Calculated properties

DFT-r2SCAN gives orthorhombic intermetallic CuAlSn2 [Imm2] a cell volume V (16 atoms) of 398.9 Å³. DFT-HSE06 gives rhombohedral strontium titanium oxide (SrTiO3) [R-3c] a cell volume V (hexagonal axes) of 354.3 Å³, a number of atoms in the cell of 30 and a volume per atom of 11.81 Å³.